compound  space group  case  method  remark  result  observed
Al2 N4 Sr3  Pnna  600 K  r2SCAN  -  50% quantile of the κ$_L$-weighted phonon frequency distribution for a 100 nm grain size 110 cm^-1; 90% quantile of the κ$_L$-weighted phonon frequency distribution for a 100 nm grain size 463 cm^-1  -
Y$_2$BiO$_2$(001)/MgB$_9$N(0001) interface  -  -  r2SCAN+rVV10  -  closest atomic contact across the interface 2.64 angstrom; interface dipole potential -0.18 eV  -
Au3 Ca4 Pd1  Pmm2  -  r2SCAN  -  unscreened Drude plasma energy 4.05 eV; minimum unscreened ħω_p over polarizations 3.30 eV; energy of the lowest plasmon mode 8.34 eV; −ε$_1$/ε$_2$ at 633 nm 0.36; absorptance averaged over the solar spectrum in the opaque limit 42 %; T$_{vis}$ of a 10 nm film 40 %  -
P1 Sr1 Te3  P2$_1$/c  P-site N  HSE06  further charges may be stable  (2+/0) level relative to the valence band maximum 0.30 eV; (2+/0) level's depth below the conduction band minimum 1.55 eV; (0/2-) level relative to the valence band maximum 1.42 eV; (0/2-) level's depth below the conduction band minimum 0.43 eV  -
Al1 Ba1 Cu1  P4/nmm  -  r2SCAN+rVV10  -  Re ε$_r$ at 633 nm wavelength -6.2; imaginary part of the dielectric function at 633 nm 9.6  -
Ba1 Bi1 La1 O6 Sr1  P$\bar{1}$  -  HSE06  -  volume 16 Å³ per atom  -
Ag5 Hf1 Mg4  P4/mmm  -  r2SCAN  -  shear modulus 31.3 GPa; Young's modulus 82.9 GPa; Poisson's ratio (μ) 0.32; density 7.40 g cm⁻³; bulk modulus (K) 78.6 GPa; elastic anisotropy (universal index) 3.2  -
C1 Ge1 O7 Y2  P$\bar{1}$  holes  r2SCAN with spin–orbit coupling  The holes are so heavy that they may hop rather than move in bands, which the calculation assumes  maximum PF/τ at room temperature 7.3 ×10¹⁰ W/(m K² s); maximum PF/τ at 600 K 5.9 ×10¹⁰ W/(m K² s); maximum PF/τ at 900 K 4.9 ×10¹⁰ W/(m K² s)  -
Ag1 Cu2 Sn1 Te4  I$\bar{4}$2m  119Sn Mössbauer spectroscopy  r2SCAN+rVV10  -  Sn isomer shift relative to CaSnO$_3$ or SnO$_2$ 2.08 mm/s; Mössbauer quadrupole splitting of tin 0.13 mm/s; V$_{zz}$ at the Sn nucleus -1.59 ×10²¹ V/m²; η$_Q$(Sn) 0.00  -
ZrIn2  Pnma  -  r2SCAN  -  wavelength of the dip in reflectivity 490 nm; R at the reflectance dip 49 %  -
Au3 Pd4 V2  C2/m  -  r2SCAN  -  V 3d partial density of states at the Fermi level per eV per V atom 1.29; Pd 4d partial density of states at the Fermi level per eV per Pd atom 0.38; Au 5d partial density of states at the Fermi level per eV per Au atom 0.12  -
Sc1 Zn1 Zr4  C2/c  -  r2SCAN  -  volume-normalised absorption cross-section of a small spherical particle in water over 400–700 nm 15 μm²/μm³; volume-normalised absorption cross-section of a small spherical particle in water over 700–1350 nm 4.0 μm²/μm³  -
zinc-blende GaSb  F$\bar{4}$3m  Br interstitial migration, charge state +1  HSE06  The final single points moved r2SCAN's barrier by -0.14 eV, so it depends on the k-points, or on which electronic state a run finds  E$_{mig}$ for 3D diffusion 1.22 eV  -
Hf1 Mg2 O4  Imma  -  r2SCAN  -  lowest ω$_{opt}$(Γ) (< 0 if imaginary) 80.65 cm^-1; average high-frequency dielectric constant 3.357; direction-averaged n(0) 1.832  -
9R-BaSiO$_3$  -  -  r2SCAN, of the electrons alone, at long wavelengths  -  index of refraction 1.914; birefringence Δn 0.021  BaSiO3 (P212121): refractive index = 1.67
cubic CdS(110)/CuInSe$_2$(101) interface, coincidence cell 2  -  -  r2SCAN+rVV10 with HSE06 band edges  -  valence band offset of the film with respect to the substrate -0.988 eV; conduction band offset of the film with respect to the substrate 0.381 eV  the interface of CdS with CuInSe2: valence band offset = 0.8 eV (CuInSe2's edge is the higher, polycrystal, Cu-poor CuInSe2 film surface, chemical bath deposited CdS with S/Se intermixing, photoelectron spectroscopy), conduction band offset = 0 eV (in size, film, Cu-poor polycrystalline CuInSe2, chemical-bath CdS, S/Se intermixed interface, inverse photoemission and photoemission)
MoSe$_2$(0001)/Bi$_2$O$_2$Se(112) interface  -  -  r2SCAN+rVV10 with HSE06 band edges  -  valence band offset of the film with respect to the substrate 0.0522 eV; conduction band offset of the film with respect to the substrate 0.505 eV  -
LuSbI6  C2  Br substituting for I (site 3 of 3), 1 in 24  DD-r2SCANH  -  theoretical largest eigenvalue gap in the neighborhood of the Fermi level 3.609 eV; theoretical E$_{LUMO}$ − E$_{HOMO}$ 3.609 eV  -
Ni3 Ta1 Zn2  P4/mmm  -  r2SCAN  -  mean atoms-in-molecules (AIM) charge on Ta 0.88 e; mean atoms-in-molecules (AIM) charge on Ni -0.43 e; mean atoms-in-molecules (AIM) charge on Zn 0.21 e  -
Cs$_2$Zn(SO$_4$)$_2$·6H$_2$O Tutton's salt  -  -  r2SCAN  -  density of states effective mass for electrons 0.50 m0; electron effective density of states (Nc) at room temperature 9e+18 cm⁻³; energy difference between the first and second conduction bands 0.81 eV; m$_h$* 25 m0; density-of-states mass m$_d$* for holes 20 m0; effective valence band density of states (300 K) 2.3e+21 cm⁻³  -
Zr8Fe2Ni  C2/m  -  r2SCAN  -  V$_{zz}$ at the Fe nucleus 6.31 ×10²¹ V/m²; η$_Q$(Fe) 0.07; V$_{zz}$ at the Ni nucleus 2.40 ×10²¹ V/m²; η$_Q$(Ni) 0.81; magnitude of C$_Q$(Ni) 9.40 MHz; position of the highest-frequency peak in the nickel NQR spectrum 5.19 MHz  -
CsKNpS3  C2/c  -  r2SCAN+rVV10 shifted to the HSE06 gap  -  long-wavelength refractive index 2.05; ε$_∞$ 4.19; index of refraction n for 589 nm light 2.26; birefringence in the long-wavelength limit 0.281; birefringence Δn at 589 nm 0.593; absorption threshold for vertical transitions at α = 1 μm⁻¹ 2.36 eV  -
UO2Cl2·H2O  P21/m  -  r2SCAN with spin–orbit coupling  -  valence-band spin-splitting energy 0.00 meV; linear spin-splitting coefficient for holes 0.00 eV Å; conduction-band spin splitting 0.00 meV; spin-splitting coefficient α for conduction electrons 0.00 eV Å  -
Ba32 Ga12 O1  P1  -  r2SCAN+rVV10  -  theoretical energy band gap 0.0 eV  -
K1 Li1 Se2 Sn1  C2/m  -  r2SCAN with spin–orbit coupling  -  valence-band spin-splitting energy 0.00 meV; linear spin-splitting coefficient for holes 0.00 eV Å; conduction-band spin splitting 0.00 meV; spin-splitting coefficient α for conduction electrons 0.00 eV Å  -
Ba1 In1  Cmmm  -  r2SCAN  -  DOS(E$_F$) 0.60 per eV per atom  -
C3 N3 V2 Zr4  P3m1  vanadium-site Mn (next to 3 C and 3 N), 1 of 6 replaced  r2SCAN  doubtful  density of states N(E) averaged over approximately E$_F$ ± 0.4 eV 0.326 states/eV per atom; degree of spin polarisation around E$_F$ 11.81 %; cell spin magnetic moment 1.774 μB; maximum site-projected spin moment 2.768 μB  -
YZn5  P6/mmm  -  r2SCAN  -  average self-force constant of Y 89 N/m; average self-force constant of Zn 91 N/m  -
Mg1 O4 V2  P1  -  r2SCAN+U  -  energy above the convex hull 27 meV per atom; density 4.22 g cm⁻³  Mg1 O4 V2 (spinel, Fd-3m): density = 4.246 g/cm³ (X-ray density)
O7 Ti2 Tl2  C2/m  -  r2SCAN  -  occupation n_6s per Tl atom 0.7; thallium 6s band centre (filled states only, valence band top at zero) -5.26 eV; occupation n_6p per Tl atom 0.7; thallium 6p band centre (filled states only, valence band top at zero) -2.93 eV; occupation n_3d per Ti atom 2.0; titanium 3d band centre (filled states only, valence band top at zero) -2.61 eV  -
Re3 S4 Se4 Ta1  P3m1  -  HSE06+D3(BJ)  -  density of states N(E) averaged over approximately E$_F$ ± 0.4 eV 0.402 states/eV per atom; degree of spin polarisation around E$_F$ 46.96 %; maximum site-projected spin moment 0.763 μB  -
Ag1 In1 Mg2  Pmm2  -  r2SCAN  -  wavelength of the dip in reflectivity 440 nm; R at the reflectance dip 76 %  -